Crystal & Symmetry & Theory & Electronic permittivity in HSE06 \\
\hline
ZnFe$_{2}$As$_{2}$O$_{10}$H$_{2}$ & P2$_{1}$/c, No. 14 & HSE06, on the structure from r²SCAN+U & 3.61 \\